First-principles data

- amorphous Ge28Sb7Si6Te59: r²SCAN+rVV10 (remark: a learned potential made the glass; its conductivities tend to be high) amorphous limit of thermal conductivity (Cahill–Pohl) at 300 K 0.26 W/(m K), Cahill-Pohl minimum thermal conductivity at high temperature 0.27 W/(m K), longitudinal sound velocity 2.36 km/s, transverse speed of sound 1.29 km/s
- amorphous Si70Al24B6 oxynitride with 68% N: r²SCAN+rVV10 (remark: a learned potential made the glass) amorphous limit of thermal conductivity (Cahill–Pohl) at 300 K 1.5 W/(m K), Cahill-Pohl minimum thermal conductivity at high temperature 2.2 W/(m K), longitudinal sound velocity 9.06 km/s, transverse speed of sound 5.15 km/s
- glassy Hf0.8Al0.11Zr0.09O1.439N0.337: r²SCAN+rVV10 (remark: a learned potential made the glass) amorphous limit of thermal conductivity (Cahill–Pohl) at 300 K 0.95 W/(m K), Cahill-Pohl minimum thermal conductivity at high temperature 1.1 W/(m K), longitudinal sound velocity 5.02 km/s, transverse speed of sound 2.63 km/s
- glassy Si0.51La0.3Zr0.19O1.023N0.551: r²SCAN+rVV10 (remark: a learned potential made the glass) amorphous limit of thermal conductivity (Cahill–Pohl) at 300 K 0.98 W/(m K), Cahill-Pohl minimum thermal conductivity at high temperature 1.1 W/(m K), longitudinal sound velocity 5.66 km/s, transverse speed of sound 2.91 km/s
- amorphous In15Sb5Se80: r²SCAN+rVV10 (remark: a learned potential made the glass; its conductivities tend to be high) amorphous limit of thermal conductivity (Cahill–Pohl) at 300 K 0.28 W/(m K), Cahill-Pohl minimum thermal conductivity at high temperature 0.29 W/(m K), longitudinal sound velocity 2.35 km/s, transverse speed of sound 1.26 km/s
- glassy Ge22As47Se31 (at.%): r²SCAN+rVV10 (remark: a learned potential made the glass; its conductivities tend to be high) amorphous limit of thermal conductivity (Cahill–Pohl) at 300 K 0.35 W/(m K), Cahill-Pohl minimum thermal conductivity at high temperature 0.36 W/(m K), longitudinal sound velocity 2.71 km/s, transverse speed of sound 1.52 km/s
- glassy (SiO2)0.701(Na2O)0.195(B2O3)0.104: r²SCAN+rVV10 (remark: a learned potential made the glass) amorphous limit of thermal conductivity (Cahill–Pohl) at 300 K 0.90 W/(m K), Cahill-Pohl minimum thermal conductivity at high temperature 1.0 W/(m K), longitudinal sound velocity 4.86 km/s, transverse speed of sound 2.81 km/s
- glassy Ga13Te32Se55 (at.%): r²SCAN+rVV10 (remark: a learned potential made the glass; its conductivities tend to be high) amorphous limit of thermal conductivity (Cahill–Pohl) at 300 K 0.25 W/(m K), Cahill-Pohl minimum thermal conductivity at high temperature 0.26 W/(m K), longitudinal sound velocity 2.21 km/s, transverse speed of sound 1.19 km/s
- glassy SiO1.106N0.596: r²SCAN+rVV10 (remark: a learned potential made the glass) amorphous limit of thermal conductivity (Cahill–Pohl) at 300 K 1.3 W/(m K), Cahill-Pohl minimum thermal conductivity at high temperature 1.7 W/(m K), longitudinal sound velocity 7.62 km/s, transverse speed of sound 4.48 km/s
- amorphous Si oxynitride with 27% N: r²SCAN+rVV10 (remark: a learned potential made the glass) amorphous limit of thermal conductivity (Cahill–Pohl) at 300 K 1.3 W/(m K), Cahill-Pohl minimum thermal conductivity at high temperature 1.6 W/(m K), longitudinal sound velocity 7.32 km/s, transverse speed of sound 4.26 km/s
- an amorphous solid of 26.0% H, 37.7% N, 36.4% Si by atoms, at 2.3 g/cm³: r²SCAN+rVV10 (remark: a learned potential made the glass) amorphous limit of thermal conductivity (Cahill–Pohl) at 300 K 1.4 W/(m K), Cahill-Pohl minimum thermal conductivity at high temperature 1.9 W/(m K), longitudinal sound velocity 7.93 km/s, transverse speed of sound 4.65 km/s
- amorphous Ta69Zr31 oxide: r²SCAN+rVV10 (remark: a learned potential made the glass) amorphous limit of thermal conductivity (Cahill–Pohl) at 300 K 0.86 W/(m K), Cahill-Pohl minimum thermal conductivity at high temperature 0.95 W/(m K), longitudinal sound velocity 4.62 km/s, transverse speed of sound 2.48 km/s
- amorphous Hf60La40 oxynitride with 46% N: r²SCAN+rVV10 (remark: a learned potential made the glass) amorphous limit of thermal conductivity (Cahill–Pohl) at 300 K 0.73 W/(m K), Cahill-Pohl minimum thermal conductivity at high temperature 0.79 W/(m K), longitudinal sound velocity 4.33 km/s, transverse speed of sound 2.21 km/s
- glassy (TiO2)0.417(SiO2)0.393(Nb2O5)0.19: r²SCAN+rVV10 (remark: a learned potential made the glass) amorphous limit of thermal conductivity (Cahill–Pohl) at 300 K 0.91 W/(m K), Cahill-Pohl minimum thermal conductivity at high temperature 1.0 W/(m K), longitudinal sound velocity 5.01 km/s, transverse speed of sound 2.85 km/s
- glassy (La2O3)0.77(Lu2O3)0.23: r²SCAN+rVV10 (remark: a learned potential made the glass) amorphous limit of thermal conductivity (Cahill–Pohl) at 300 K 0.67 W/(m K), Cahill-Pohl minimum thermal conductivity at high temperature 0.72 W/(m K), longitudinal sound velocity 4.27 km/s, transverse speed of sound 2.10 km/s
- glassy (SiO2)0.659(La2O3)0.176(TiO2)0.165: r²SCAN+rVV10 (remark: a learned potential made the glass) amorphous limit of thermal conductivity (Cahill–Pohl) at 300 K 0.91 W/(m K), Cahill-Pohl minimum thermal conductivity at high temperature 1.0 W/(m K), longitudinal sound velocity 5.01 km/s, transverse speed of sound 2.74 km/s